{"formula": "CaNbRu", "sg": "P4/nmm", "xc": "r2SCAN", "real dielectric function ε_1(633 nm)": 4.7, "Im(ε) at 633 nm": 19}
{"formula": "Fr3KCd2F9", "sg": "P-3m1", "xc": "r2SCAN", "magnetic moment [μ_B/atom]": 0.07}
{"formula": "CaPtSn", "sg": "P-62m", "xc": "r2SCAN", "imaginary part of the dielectric constant due to interband transitions at 3 eV": 12, "imaginary part of the dielectric constant due to interband transitions at 5 eV": 6.7}
{"formula": "TiPt3Al5", "sg": "Imm2", "xc": "PBEsol", "DOS near E_F (about ±0.2 eV) [states/eV per atom]": 0.586}
{"formula": "In2S2Se", "sg": "C2/c", "case": "(001)-oriented surface, 11.9 Å thick film", "xc": "r2SCAN", "surface ionization potential [eV]": 6.68}
{"formula": "amorphous Hf66Sc20Zr14 oxide", "xc": "r2SCAN+rVV10", "remark": "a learned potential made the glass", "ρ [g/cm3]": 7.887, "Young's modulus (Y) [GPa]": 143.334, "average coordination number of the cations": 6.288, "mean nearest-neighbour bond distance [Å]": 2.106, "formation energy per atom [eV per atom]": -3.737}
{"formula": "Ca8Au2N3", "sg": "C2/m", "xc": "r2SCAN", "shear elastic modulus [GPa]": 14.4, "Young's modulus (Y) [GPa]": 39.3, "Poisson ratio": 0.36, "mass density [g/cm3]": 4.01, "bulk modulus B [GPa]": 47.0, "universal anisotropy index (5G_V/G_R + K_V/K_R − 6)": 8.8}
{"formula": "Ca3Pt3Al8", "sg": "C2/m", "xc": "r2SCAN", "shortest Pt–Al distance [Å]": 2.53, "shortest Ca–Al distance [Å]": 2.98}
{"formula": "CsCoF6", "sg": "C2/m", "xc": "r2SCAN+U", "mean atomic spin moment of cobalt including its induced spin density [μ_B]": 2}
{"formula": "NaLi2SrCaPN4", "sg": "P2_1", "xc": "an estimate of Ce³⁺'s light (r2SCAN+U ΔSCF and a learned potential's force constants)", "predicted Stokes shift ΔS of the Ce³⁺ activator [eV]": 0.39, "estimated bandwidth of each component of the Ce³⁺ emission doublet at 300 K [meV]": 260}
{"formula": "PbNiO3", "sg": "R-3", "xc": "r2SCAN+U", "shear elastic modulus [GPa]": 64, "Young's modulus (Y) [GPa]": 168}
{"formula": "Y3C", "sg": "Immm", "xc": "r2SCAN+rVV10", "highest phonon frequency ω_max [cm⁻¹]": 440, "centroid of the phonon DOS [cm⁻¹]": 187, "Debye temp. (from avg. phonon frequency) [K]": 359, "largest phonon band gap [cm⁻¹]": 81, "ZPE [meV/atom]": 34.8, "constant-volume specific heat (Cv, 298 K) [kJ/(kg K)]": 0.329}
{"formula": "Pd5Ag2Te", "sg": "I4mm", "case": "+2.4% uniaxial deformation along [001], cell otherwise fixed", "xc": "mBEEF", "DOS near E_F (about ±0.2 eV) [states/eV per atom]": 0.452}
{"formula": "Cu2ZnGeSeS3", "sg": "Cm", "case": "(001)-oriented surface", "xc": "r2SCAN+rVV10", "surface energy [J m⁻²]": 0.62}
{"formula": "Pd3Sn(100)/GaSb(100) interface", "xc": "r2SCAN+rVV10", "remark": "this method failed a lab check: work of separation", "ideal work of separation [J m⁻²]": 2.93}
{"formula": "Dy5Au2Bi", "sg": "I4/mcm", "xc": "r2SCAN", "5d-projected local density of states at the Fermi level per eV per dysprosium atom": 0.91, "5d-projected local density of states at the Fermi level per eV per gold atom": 0.076, "6s-projected local density of states at the Fermi level per eV per bismuth atom": 0.016, "6p-projected local density of states at the Fermi level per eV per bismuth atom": 0.19}
{"formula": "η2-CuAl", "sg": "C2/m", "case": "dilute Ge solute", "xc": "r2SCAN", "remark": "it replaces Al; with a chemical potential of -0.26 eV for the replaced atom", "heat of solution with respect to the pure elemental solute [eV]": 0.65}
{"formula": "TiMn", "sg": "Pm-3m", "xc": "r2SCAN", "shear elastic modulus [GPa]": 54.9, "Young's modulus (Y) [GPa]": 136, "Poisson ratio": 0.23, "mass density [g/cm3]": 6.14, "bulk modulus B [GPa]": 85.0, "universal anisotropy index (5G_V/G_R + K_V/K_R − 6)": 0.13}
{"formula": "ZrTa4Nb", "sg": "P-3m1", "xc": "r2SCAN", "volume-normalised absorption cross-section of a small spherical particle in water over 400–700 nm [μm²/μm³]": 20, "volume-normalised absorption cross-section of a small spherical particle in water over 700–1350 nm [μm²/μm³]": 2.9}
{"formula": "C6H4Cl5NSTe2", "sg": "P-1", "xc": "r2SCAN+rVV10", "5s-projected electron count per Te site in the occupied bands": 1.8, "DOS-weighted average of E − E_VBM over occupied Te 5s states [eV]": -10.41, "5p-projected electron count per Te site in the occupied bands": 2.5, "DOS-weighted average of E − E_VBM over occupied Te 5p states [eV]": -3.75, "3p-projected electron count per S site in the occupied bands": 3.9, "DOS-weighted average of E − E_VBM over occupied S 3p states [eV]": -3.03}
{"formula": "HfAs2O7", "sg": "P21/c", "xc": "r2SCAN", "2p-projected electron count per O site in the occupied bands": 5.0, "DOS-weighted average of E − E_VBM over occupied O 2p states [eV]": -2.05}
{"formula": "BaCoOS", "sg": "Cmcm", "xc": "r2SCAN", "E(VB) − E(VB−1) in the spin channel of the valence-band maximum [eV]": 0.07}
{"formula": "Cs2AlU3O12", "sg": "R-3m", "xc": "r2SCAN", "shortest Al–O distance [Å]": 1.90, "shortest U–O distance [Å]": 1.95, "shortest Cs–O distance [Å]": 3.29}
{"formula": "Ra2MgCl6", "sg": "P2_1/c", "case": "calculated at 300 K", "xc": "r2SCAN+rVV10", "lattice thermal conductivity along the a axis within a single 100 nm grain [W/(m·K)]": 0.48, "κ_L along b in a single 100 nm grain [W/(m·K)]": 0.46, "lattice thermal conductivity along the c axis within a single 100 nm grain [W/(m·K)]": 0.47}
{"formula": "Fe2Ni7", "sg": "P-62m", "xc": "r2SCAN", "remark": "metallic, and in good metals electrons carry most of the heat", "Pugh's ductility index (B/G)": 2.60, "v_l [km/s]": 5.95, "speed of sound (transverse waves) [km/s]": 3.00, "average sound velocity [km/s]": 3.37, "Θ_D [K]": 452, "κ_ph,min [W/(m·K)]": 1.4}
{"formula": "Cu(100)/TmN(100) interface", "xc": "r2SCAN+rVV10", "minimum atom–atom distance between film and substrate [Å]": 2.12, "interface dipole [eV]": 1.65}
{"formula": "Ti3SiC2(0001)/MoP2(010) interface", "xc": "r2SCAN+rVV10", "ideal work of separation [J m⁻²]": 3.52, "minimum atom–atom distance between film and substrate [Å]": 2.30, "work function of the film minus that of the substrate [eV]": -0.07}
{"formula": "Pb4ZnSnHg2Te8", "sg": "C2/m", "xc": "PBEsol", "remark": "doubtful: the cell and its end members may not have kept one structure", "formation energy referenced to the P2/m phases of Pb2SnHgTe4 and Pb2ZnHgTe4 [meV/atom]": 5.680}
{"formula": "Sc5GeTe5", "sg": "C2/m", "xc": "vdW-DF3-opt2", "magnetic moment [μ_B/atom]": 0.00}
{"formula": "Cu2Au3Ga2", "sg": "C2/m", "xc": "r2SCAN", "shortest Cu–Ga distance [Å]": 2.58, "shortest Au–Ga distance [Å]": 2.59}
{"formula": "Cs2RbCdH5", "sg": "I4/mcm", "xc": "r2SCAN", "volume per atom [Å³/atom]": 24.0}
{"formula": "YSn3/InAs(100) interface", "xc": "r2SCAN with HSE06 band edges", "remark": "this method failed its lab check", "n-type SBH [eV]": -0.66, "p-type SBH [eV]": 0.91}